First-principles data

HfZrO4 (Pc), Ta on Hf's site next to Y on Zr's site, an ordered alloy; r2SCAN; metastable transition level above valence band (-1/-2) 4.46 eV
β-Si₃N₄ (P6₃/m), C dopant on a N site adjacent to a H interstitial defect; HSE06; metastable transition level above valence band (+2/+1) 0.34 eV; metastable transition level below conduction band (+2/+1) 5.43 eV; metastable transition level above valence band (-1/-2) 3.38 eV; metastable transition level below conduction band (-1/-2) 2.40 eV